Computed values

formula & symmetry & theory & result \\
\hline
NiTiTe4 & P3m1 & r2SCAN+rVV10 & unit cell volume (Z = 1) 153.9 Å³ \\
MoBr3 & P6_3/mcm, hexagonal & r2SCAN+U+rVV10 & conventional cell volume (8 atoms) 239.2 Å³; volume per atom 29.90 Å³ \\
CdTe & Pnnm, orthorhombic & r2SCAN+rVV10 & unit cell volume 271.8 Å³; number of formula units Z 4 \\
Cu5Sn & R32, rhombohedral & SOGGA & volume of the unit cell (hexagonal axes) 231.0 Å³; number of atoms in the cell 18 \\
Nb2VPt & P4_2/mmc, tetragonal & DFT-r2SCAN & conventional cell volume 131.3 Å³; number of formula units Z 2 \\
dimorphite (As4S3) & Pnma & HSE06+D3 & volume of the unit cell (Z = 4) 680.7 Å³; volume per atom 24.31 Å³ \\
Ga4B2As3Sb3 & P3m1, trigonal & rSCAN & unit cell volume 272.7 Å³; number of formula units Z 1; volume per atom 22.73 Å³ \\
RbF & F-43m, cubic & DFT-r2SCAN & cell volume V (Z = 4) 239.3 Å³ \\
CaIn2GeCl6 & R3 & DFT-PBEsol & unit cell volume (hexagonal axes) 847.9 Å³; number of atoms in the cell 30; volume per atom 28.26 Å³ \\
Sr4Ca6(O2)(PO4)6 & P3, trigonal & DFT-r2SCAN & unit cell volume 555.2 Å³; number of formula units Z 1 \\
YbCuBi & P6_3/mmc, hexagonal & DFT-r2SCAN & volume of the unit cell (6 atoms) 142.7 Å³; volume per atom 23.79 Å³ \\
ReO3 & I4_1/amd, tetragonal & DFT-r2SCAN & unit cell volume (Z = 4) 201.3 Å³; volume per atom 12.58 Å³ \\